| compound | space group | case | method | remark | result |
|---|---|---|---|---|---|
| tetragonal GeP4VZn2 | I-4, No. 82 | - | PBEsol | - | energy of formation -0.12 eV/atom |
| orthorhombic SrTe4Y2 | Cmcm, No. 63 | - | r2SCAN+rVV10 | - | nearest neighbours (Y–Te) 2.99 Å; nearest neighbours (Sr–Te) 3.25 Å |
| tetragonal FeGeRh | P4/nmm, No. 129 | - | r2SCAN | - | plasma frequency 2.08 eV; rms Fermi velocity 2.91 ×10⁵ m/s; resistivity times mean free path 37.2 ×10⁻¹⁶ Ω m²; lowest plasma frequency 1.40 eV; highest plasma frequency 2.34 eV; resistivity times mean free path along best axis 28.4 ×10⁻¹⁶ Ω m² |
| tetragonal Ag2Ga2Pr | I4/mmm, No. 139 | - | PBEsol+U+SOC | - | density of states within about 0.2 eV of the Fermi level 0.585 states/eV per atom; largest spin moment on one atom 1.900 μB; largest orbital moment on one atom, in size 2.347 μB |
| rhombohedral Ge2Se3 | R-3m, No. 166 | - | r2SCAN+rVV10 | - | spin polarisation of the current, negative for the minority spin 0.00 %; root-mean-square Fermi velocity 5.26 10⁵ m/s; lowest plasma frequency of any direction 2.79 eV; resistivity times mean free path 20.0 10⁻¹⁶ Ω m²; resistivity times mean free path, along the best axis 17.4 10⁻¹⁶ Ω m²; resistivity times mean free path, along the worst axis 29.1 10⁻¹⁶ Ω m² |
| monoclinic CoIr3 | C2/m, No. 12 | - | r2SCAN | - | states at the Fermi level per eV per atom of its element (Co 3d) 1.02; states at the Fermi level per eV per atom of its element (Ir 5d) 0.66 |
| B4N2PAs | P3m1 | at 6 GPa | PBEsol | - | lowest optical phonon at the zone centre (negative if imaginary) 128.6 cm⁻¹ |
| monoclinic Ag2Ga8Pd3 | P2/m, No. 10 | - | r2SCAN | - | nearest neighbours (Pd–Ga) 2.53 Å; nearest neighbours (Ag–Ga) 2.57 Å; nearest neighbours (Ga–Ga) 2.58 Å |
| orthorhombic CGe3Sn4 | Amm2, No. 38 | - | PET-OMAD-S (machine-learned potential) | - | energy of formation 0.48 eV/atom |
| stannite Cu2ZnSiTe4 | I-42m | temperature: 300 | Boltzmann equation in r2SCAN | - | mean lattice thermal conductivity at 300 K by the Boltzmann equation in r2SCAN 8.59 W/(m K); lattice thermal conductivity in its worst direction at 300 K by the Boltzmann equation in r2SCAN 7.32 W/(m K); ratio of the best direction's lattice thermal conductivity to the worst's at 300 K by the Boltzmann equation in r2SCAN 1.26; mean width of the phonons, as a share of their frequency, at 300 K by the Boltzmann equation in r2SCAN 1.01 %; share of the lattice thermal conductivity that is tunnelling between modes at 300 K by the Boltzmann equation in r2SCAN 1.04 % |
| cubic AlIrPdSc | F-43m, No. 216 | - | r2SCAN | - | nearest neighbours (Ir–Al) 2.72 Å; nearest neighbours (Sc–Ir) 2.72 Å; nearest neighbours (Sc–Pd) 2.72 Å |
| anti-CdI2-type OTi2 | P-3m1, No. 164 | - | MS-B86bl | - | density of states within about 0.2 eV of the Fermi level 0.334 states/eV per atom; mean Fermi velocity 4.223 10⁵ m/s |
| tetragonal Bi5La8Sn | I-4, No. 82 | - | r2SCAN+rVV10 | - | field gradient Vzz (Sn) 5.02 ×10²¹ V/m²; field gradient's asymmetry (Sn) 0.00 |
| Al4Nb3C6 | R-3m | - | PBEsol | - | volume 11.1 Å³/atom |
| orthorhombic AmFr2O3 | Cmc21, No. 36 | - | r2SCAN | - | magnetisation 0.39 T |
| monoclinic Co3Fe4Ni3 | Pm, No. 6 | neutral Co vacancy (next to 4 Co, 2 Fe and 6 Ni), 40-atom cell, μi = μi(pure element) | r2SCAN+rVV10 | doubtful: it includes the strain energy of another functional's geometry | defect formation energy 1.25 eV |